Computed values

When BaMo2F8 (space group Immm) is calculated with r²SCAN (remark: not the ground state), the conventional cell volume (Z = 2) is 321.4 Å³ and the volume per atom is 14.61 Å³.